First-principles data

Crystal & Space group & Method & Result \\
\hline
La1 Ni4 Si2 Sr1 & P-6m2 & DFT-r2SCAN & shear modulus 40.3 GPa; Young's modulus 106 GPa; Poisson ratio 0.32; density 6.01 g/cm³; hydrostatic bulk modulus 94.0 GPa; universal anisotropy index 2.0 \\
tetragonal Sc$_{2}$CdH$_{2}$ & I4/mmm, #139 & DFT-r2SCAN & shear modulus 53 GPa; Young's modulus 130 GPa \\
tetragonal SrIrPdGa$_{2}$ & P4/nmm, #129 & DFT-r2SCAN & shear modulus 21.2 GPa; Young's modulus 59.7 GPa; Poisson ratio 0.41; density 9.00 g/cm³; hydrostatic bulk modulus 106 GPa; universal anisotropy index 2.2 \\
triclinic V(SO$_{4}$)F & P-1, #2 & r²SCAN+U & shear modulus 38.2 GPa; Young's modulus 94.0 GPa; Poisson ratio 0.23; density 3.24 g/cm³; hydrostatic bulk modulus 54.7 GPa; universal anisotropy index 2.0 \\
Pr2Dy3Si4 & P21/c & DFT-r2SCAN & shear modulus 46 GPa; Young's modulus 116 GPa \\
monoclinic Ti$_{2}$SnS$_{4}$ & C2/m, #12 & DFT-r2SCAN & shear modulus 26.9 GPa; Young's modulus 69.3 GPa; Poisson ratio 0.29; density 3.84 g/cm³; hydrostatic bulk modulus 52.4 GPa; universal anisotropy index 3.0 \\
orthorhombic YNi(SO$_{4}$)(OH)$_{3}$ & Pnma, #62 & r²SCAN+U & shear modulus 42.1 GPa; Young's modulus 108 GPa; Poisson ratio 0.28; density 3.76 g/cm³; hydrostatic bulk modulus 80.8 GPa; universal anisotropy index 0.09 \\
hexagonal In$_{8}$Ga$_{6}$O$_{21}$ & P6$_{3}$/m, #176 & DFT-r2SCAN & shear modulus 78 GPa; Young's modulus 207 GPa \\
Lu5C2Cl9 & P-1 & DFT-r2SCAN & shear modulus 18 GPa; Young's modulus 46 GPa \\
monoclinic FeRuSi$_{2}$ & P2$_{1}$, #4 & DFT-r2SCAN & shear modulus 109 GPa; Young's modulus 278 GPa \\
hexagonal Th$_{7}$Rh$_{3}$ & P6$_{3}$mc, #186 & DFT-r2SCAN & shear modulus 26 GPa; Young's modulus 71 GPa \\
Nb14RuPt & Cmmm & DFT-r2SCAN & shear modulus 50.7 GPa; Young's modulus 140 GPa; Poisson ratio 0.38; density 9.49 g/cm³; hydrostatic bulk modulus 193 GPa; universal anisotropy index 0.65 \\
orthorhombic GaCrSe$_{3}$ & Pnma, #62 & DFT-r2SCAN & shear modulus 21 GPa; Young's modulus 53 GPa \\
orthorhombic Sc$_{3}$Pd$_{2}$Si$_{3}$ & Cmcm, #63 & DFT-r2SCAN & shear modulus 65.3 GPa; Young's modulus 167 GPa; Poisson ratio 0.28; density 5.27 g/cm³; hydrostatic bulk modulus 126 GPa; universal anisotropy index 0.35 \\
monoclinic La$_{4}$SiBiSe$_{2}$ & P2/m, #10 & r²SCAN+rVV10 & shear modulus 36.0 GPa; Young's modulus 90.8 GPa; Poisson ratio 0.26; density 6.38 g/cm³; hydrostatic bulk modulus 63.1 GPa; universal anisotropy index 1.3 \\
FeNiCuGe2 & Pmma & DFT-r2SCAN & shear modulus 74.2 GPa; Young's modulus 189 GPa; Poisson ratio 0.27; density 8.18 g/cm³; hydrostatic bulk modulus 139 GPa; universal anisotropy index 0.22 \\